Calculated properties

Formula, Space group, Case, Method, ΔH_f [eV atom⁻¹]
ThRhPtGaSi, #67, spin-paired calculation, r2SCAN meta-GGA, -1.01